DFT results

Calculations on intermetallic Sr3Ca4Bi4 (Immm) with r2SCAN+rVV10 yield a Sr-4d N(EF) per eV per Sr atom of 0.27, a Ca-3d N(EF) per eV per Ca atom of 0.43, a Bi-6s N(EF) per eV per Bi atom of 0.007 and a Bi-6p N(EF) per eV per Bi atom of 0.074.
With r2SCAN+U, we obtain for LiAgCu2O4 (lithium silver copper oxide) (C2/m) (temperature: 300) a maximum directional κL at room temperature from the r2SCAN+U phonon Boltzmann transport equation of 24.23 W m-1 K-1, a r2SCAN+U BTE mean phonon thermal conductivity at room temperature neglecting phonon-isotope scattering of 10.19 W m-1 K-1, a four-phonon contribution to the total scattering rate of heat-carrying phonons at room temperature (BTE, r2SCAN+U) of 17.9 %, a mean free path at which the normalized cumulative κph reaches 0.5 at room temperature in r²SCAN+U BTE calculations of 12.5 nm, a r2SCAN+U phonon thermal conductivity in the a direction at room temperature from Boltzmann transport theory of 2.75 W m-1 K-1 and a lattice contribution to the thermal conductivity along b at room temperature (Peierls–Boltzmann equation, r2SCAN with a Hubbard U correction) of 24.23 W m-1 K-1.
Calculations on intermetallic La2PdSn6 (Amm2) with r2SCAN yield an average atomic basin volume of lanthanum from Bader analysis of 24.3 Å^3, an average atomic basin volume of palladium from Bader analysis of 22.5 Å^3 and an average atomic basin volume of tin from Bader analysis of 29.4 Å^3.
Calculations on NiGeTeO6 (P-31c) with r2SCAN+U yield a hull distance of 18 meV per atom, a mass density of 6.19 g/cm^3 and an E_form (SOC) of -1.425 eV atom⁻¹.